Simulation summary

Formula & Theory & Remark & Result \\
\hline
monoclinic CuAl(001)/cubic Si(100) stack & r2SCAN+rVV10 & this method failed a lab check: work of separation & interface separation energy 2.31 J/m² \\
F-43m CdSe(110) on P3121 Te(10-10), fit 2 & r2SCAN+rVV10 & - & interface separation energy 0.220 J/m²; minimum distance across the interface d_min 3.23 angstrom; interface dipole (ID) 0.205 eV \\
P-6m2 NbN(10-10) on R-3 In6WO12(11-20) & r2SCAN+rVV10 & this method failed a lab check: work of separation & interface separation energy 1.00 J/m² \\
Pm-3m TaIr3(100) on I4/mcm W2B(001) & r2SCAN+rVV10 & - & interface separation energy 7.03 J/m²; minimum distance across the interface d_min 2.60 angstrom; contact potential difference -0.10 eV \\
Nb₂O₅(100) covered by Sn(100) & r2SCAN+rVV10 & this method failed a lab check: a work of adhesion's change between two substrates & work of interfacial separation per unit area 0.49 J/m²; Wad (capped at 2γ_metal) 0.49 J/m²; contact angle 100 degrees \\
orthorhombic CaAg(001)/cubic RuSi(110) stack & r2SCAN+rVV10 & this method failed a lab check: work of separation & interface separation energy 2.41 J/m² \\
rhombohedral GeTe(11-20)/orthorhombic Zn₂SnO₄(010) [spinel (110)] stack & r2SCAN+rVV10 & - & interface separation energy 1.39 J/m²; minimum distance across the interface d_min 1.92 angstrom; interface dipole (ID) 0.56 eV \\
cubic CsH(100)/rhombohedral Al₂O₃(01-12) stack & r2SCAN+rVV10 & - & interface separation energy 0.728 J/m²; minimum distance across the interface d_min 1.64 angstrom; interface dipole (ID) -1.94 eV \\